{"compound": "Th3B2C3", "space_group": "P2/m", "method": "r²SCAN", "unscreened free-carrier plasma energy ħω_p [eV]": 3.46, "smallest principal value of unscreened ħω_p [eV]": 2.16, "lowest plasmon energy [eV]": 14.42, "fraction of incident sunlight absorbed by an opaque specimen [%]": 53, "visible light transmittance of a 10 nm film [%]": 38, "spectral width of the hyperbolic regime [eV]": 0.00}
{"compound": "tetragonal Ba2RhN", "space_group": "No. 123", "method": "r2SCAN+rVV10", "unscreened free-carrier plasma energy ħω_p [eV]": 3.47, "smallest principal value of unscreened ħω_p [eV]": 1.98, "lowest plasmon energy [eV]": 7.43, "negative of the ratio of the real to the imaginary part of the permittivity at 633 nm": 0.05, "fraction of incident sunlight absorbed by an opaque specimen [%]": 54, "visible light transmittance of a 10 nm film [%]": 44}
{"compound": "orthorhombic SrMgAg2Ge", "space_group": "No. 44", "method": "r²SCAN", "unscreened free-carrier plasma energy ħω_p [eV]": 4.45, "smallest principal value of unscreened ħω_p [eV]": 3.12, "lowest plasmon energy [eV]": 9.44, "negative of the ratio of the real to the imaginary part of the permittivity at 633 nm": 0.05, "fraction of incident sunlight absorbed by an opaque specimen [%]": 45, "visible light transmittance of a 10 nm film [%]": 30}
{"compound": "NiCoTe4", "space_group": "P2/m", "method": "r2SCAN+rVV10", "unscreened free-carrier plasma energy ħω_p [eV]": 3.98, "smallest principal value of unscreened ħω_p [eV]": 2.93, "lowest plasmon energy [eV]": 18.78, "negative of the ratio of the real to the imaginary part of the permittivity at 633 nm": 0.16, "fraction of incident sunlight absorbed by an opaque specimen [%]": 42, "visible light transmittance of a 10 nm film [%]": 25}
{"compound": "tetragonal Pd2Al3", "space_group": "No. 139", "method": "r²SCAN", "unscreened free-carrier plasma energy ħω_p [eV]": 6.10, "smallest principal value of unscreened ħω_p [eV]": 5.11, "lowest plasmon energy [eV]": 18.43, "fraction of incident sunlight absorbed by an opaque specimen [%]": 38, "visible light transmittance of a 10 nm film [%]": 23, "spectral width of the hyperbolic regime [eV]": 0.00}
{"compound": "rhombohedral K4Au7Ge2", "space_group": "No. 166", "method": "r²SCAN", "unscreened free-carrier plasma energy ħω_p [eV]": 2.60, "smallest principal value of unscreened ħω_p [eV]": 2.23, "lowest plasmon energy [eV]": 8.48, "fraction of incident sunlight absorbed by an opaque specimen [%]": 55, "visible light transmittance of a 10 nm film [%]": 32, "spectral width of the hyperbolic regime [eV]": 0.00}
{"compound": "γ′-Fe4N", "space_group": "Pm-3m", "method": "r²SCAN", "unscreened free-carrier plasma energy ħω_p [eV]": 3.23, "lowest plasmon energy [eV]": 12.68, "fraction of incident sunlight absorbed by an opaque specimen [%]": 47, "visible light transmittance of a 10 nm film [%]": 28, "interband ε2 averaged over 800–2500 nm": 31}
{"compound": "MgHfRh2", "space_group": "P4/mmm", "method": "r²SCAN", "unscreened free-carrier plasma energy ħω_p [eV]": 2.90, "smallest principal value of unscreened ħω_p [eV]": 2.79, "lowest plasmon energy [eV]": 14.61, "negative of the ratio of the real to the imaginary part of the permittivity at 633 nm": 0.06, "fraction of incident sunlight absorbed by an opaque specimen [%]": 43, "visible light transmittance of a 10 nm film [%]": 26}
{"compound": "orthorhombic BaAg2In4", "space_group": "No. 65", "method": "r²SCAN", "unscreened free-carrier plasma energy ħω_p [eV]": 5.63, "smallest principal value of unscreened ħω_p [eV]": 3.64, "lowest plasmon energy [eV]": 9.64, "negative of the ratio of the real to the imaginary part of the permittivity at 633 nm": 0.78, "fraction of incident sunlight absorbed by an opaque specimen [%]": 27, "visible light transmittance of a 10 nm film [%]": 20}
{"compound": "Y4TeSeS2", "space_group": "P2/m", "method": "r²SCAN", "unscreened free-carrier plasma energy ħω_p [eV]": 2.75, "smallest principal value of unscreened ħω_p [eV]": 1.58, "lowest plasmon energy [eV]": 16.96, "negative of the ratio of the real to the imaginary part of the permittivity at 633 nm": 0.36, "fraction of incident sunlight absorbed by an opaque specimen [%]": 46, "visible light transmittance of a 10 nm film [%]": 48}
{"compound": "orthorhombic La5Ni6", "space_group": "No. 65", "method": "r²SCAN", "unscreened free-carrier plasma energy ħω_p [eV]": 3.25, "smallest principal value of unscreened ħω_p [eV]": 2.17, "lowest plasmon energy [eV]": 10.56, "negative of the ratio of the real to the imaginary part of the permittivity at 633 nm": 0.14, "fraction of incident sunlight absorbed by an opaque specimen [%]": 39, "visible light transmittance of a 10 nm film [%]": 21}
{"compound": "tetragonal SrAu2ZnIn", "space_group": "No. 119", "method": "r²SCAN", "unscreened free-carrier plasma energy ħω_p [eV]": 5.95, "smallest principal value of unscreened ħω_p [eV]": 5.12, "lowest plasmon energy [eV]": 10.29, "negative of the ratio of the real to the imaginary part of the permittivity at 633 nm": 0.85, "fraction of incident sunlight absorbed by an opaque specimen [%]": 28, "visible light transmittance of a 10 nm film [%]": 32}
{"compound": "orthorhombic BaAg2AuZn", "space_group": "No. 44", "method": "r²SCAN", "unscreened free-carrier plasma energy ħω_p [eV]": 4.86, "smallest principal value of unscreened ħω_p [eV]": 4.46, "lowest plasmon energy [eV]": 7.62, "negative of the ratio of the real to the imaginary part of the permittivity at 633 nm": 0.78, "fraction of incident sunlight absorbed by an opaque specimen [%]": 33, "visible light transmittance of a 10 nm film [%]": 34}
{"compound": "cubic PtSbS", "space_group": "No. 198", "method": "r²SCAN", "unscreened free-carrier plasma energy ħω_p [eV]": 2.64, "lowest plasmon energy [eV]": 19.47, "fraction of incident sunlight absorbed by an opaque specimen [%]": 53, "visible light transmittance of a 10 nm film [%]": 35, "interband ε2 averaged over 800–2500 nm": 33}
{"compound": "tetragonal SrLaAgZn", "space_group": "No. 99", "method": "r²SCAN", "unscreened free-carrier plasma energy ħω_p [eV]": 3.36, "smallest principal value of unscreened ħω_p [eV]": 2.03, "lowest plasmon energy [eV]": 10.78, "negative of the ratio of the real to the imaginary part of the permittivity at 633 nm": 0.69, "fraction of incident sunlight absorbed by an opaque specimen [%]": 38, "visible light transmittance of a 10 nm film [%]": 39}
{"compound": "tetragonal Pt2NbAl", "space_group": "No. 123", "method": "r²SCAN", "unscreened free-carrier plasma energy ħω_p [eV]": 5.72, "smallest principal value of unscreened ħω_p [eV]": 4.94, "lowest plasmon energy [eV]": 17.05, "negative of the ratio of the real to the imaginary part of the permittivity at 633 nm": 0.13, "fraction of incident sunlight absorbed by an opaque specimen [%]": 40, "visible light transmittance of a 10 nm film [%]": 30}
{"compound": "Ba2PtGe3", "space_group": "Fmmm", "method": "r²SCAN", "unscreened free-carrier plasma energy ħω_p [eV]": 2.65, "smallest principal value of unscreened ħω_p [eV]": 1.43, "lowest plasmon energy [eV]": 11.28, "fraction of incident sunlight absorbed by an opaque specimen [%]": 56, "visible light transmittance of a 10 nm film [%]": 42, "spectral width of the hyperbolic regime [eV]": 0.00}
{"compound": "monoclinic Pd2IrTe6", "space_group": "No. 12", "method": "r2SCAN+rVV10", "unscreened free-carrier plasma energy ħω_p [eV]": 3.08, "smallest principal value of unscreened ħω_p [eV]": 1.75, "lowest plasmon energy [eV]": 17.90, "negative of the ratio of the real to the imaginary part of the permittivity at 633 nm": 0.12, "fraction of incident sunlight absorbed by an opaque specimen [%]": 47, "visible light transmittance of a 10 nm film [%]": 32}
{"compound": "Sc5Zn24", "space_group": "I-43m", "method": "r²SCAN", "unscreened free-carrier plasma energy ħω_p [eV]": 3.04, "lowest plasmon energy [eV]": 12.97, "negative of the ratio of the real to the imaginary part of the permittivity at 633 nm": 0.19, "fraction of incident sunlight absorbed by an opaque specimen [%]": 35, "visible light transmittance of a 10 nm film [%]": 18, "interband ε2 averaged over 800–2500 nm": 55}
{"compound": "MnCuAu2", "space_group": "I4/mmm", "method": "r²SCAN", "unscreened free-carrier plasma energy ħω_p [eV]": 6.24, "negative of the ratio of the real to the imaginary part of the permittivity at 633 nm": 0.42, "fraction of incident sunlight absorbed by an opaque specimen [%]": 31, "visible light transmittance of a 10 nm film [%]": 26, "interband ε2 averaged over 800–2500 nm": 38}
{"compound": "TaPd6Te", "space_group": "P4/mmm", "method": "r²SCAN", "unscreened free-carrier plasma energy ħω_p [eV]": 3.90, "smallest principal value of unscreened ħω_p [eV]": 3.73, "lowest plasmon energy [eV]": 12.10, "fraction of incident sunlight absorbed by an opaque specimen [%]": 44, "visible light transmittance of a 10 nm film [%]": 16, "spectral width of the hyperbolic regime [eV]": 0.00}
{"compound": "orthorhombic RhPt5In2", "space_group": "No. 55", "method": "r²SCAN", "unscreened free-carrier plasma energy ħω_p [eV]": 4.58, "smallest principal value of unscreened ħω_p [eV]": 4.52, "lowest plasmon energy [eV]": 22.62, "negative of the ratio of the real to the imaginary part of the permittivity at 633 nm": 0.01, "fraction of incident sunlight absorbed by an opaque specimen [%]": 37, "visible light transmittance of a 10 nm film [%]": 14}
{"compound": "Yb3Cu6Sn5", "space_group": "Immm", "method": "r²SCAN", "unscreened free-carrier plasma energy ħω_p [eV]": 3.45, "smallest principal value of unscreened ħω_p [eV]": 3.18, "lowest plasmon energy [eV]": 13.63, "negative of the ratio of the real to the imaginary part of the permittivity at 633 nm": 0.17, "fraction of incident sunlight absorbed by an opaque specimen [%]": 42, "visible light transmittance of a 10 nm film [%]": 26}
{"compound": "orthorhombic Sr2Pd2ZnGa", "space_group": "No. 72", "method": "r²SCAN", "unscreened free-carrier plasma energy ħω_p [eV]": 3.87, "smallest principal value of unscreened ħω_p [eV]": 1.83, "lowest plasmon energy [eV]": 9.80, "negative of the ratio of the real to the imaginary part of the permittivity at 633 nm": 0.55, "fraction of incident sunlight absorbed by an opaque specimen [%]": 34, "visible light transmittance of a 10 nm film [%]": 37}